Calculated properties

## orthorhombic Bi3Pd4Sr2 (Cmce, #64)
r2SCAN results
real dielectric function ε1(633 nm): -2.9
imaginary permittivity ε″ at 633 nm: 13

## tetragonal Al2NiPd (P4/mmm, #123)
r2SCAN results
position of the reflectivity dip: 560 nm
dip reflectivity R_dip: 29 %

## tetragonal In2MgS4 (P-42m, #111), keeping the MgIn2Se4 lattice
BLYP results
softest optical mode frequency at q = 0 (negative if unstable): 70.34 cm-1

## non-crystalline Ge0.24Te0.26S0.5
r²SCAN+rVV10 results
remark: a learned potential made the glass; this method failed its lab check; its conductivities tend to be low
Allen-Feldman thermal conductivity at 100 K: 0.124 W/m-K
Allen-Feldman thermal conductivity at 150 K: 0.135 W/m-K
Allen-Feldman thermal conductivity at 200 K: 0.141 W/m-K
Allen-Feldman thermal conductivity at 250 K: 0.144 W/m-K
Allen-Feldman thermal conductivity at 400 K: 0.149 W/m-K
Allen-Feldman thermal conductivity at 500 K: 0.150 W/m-K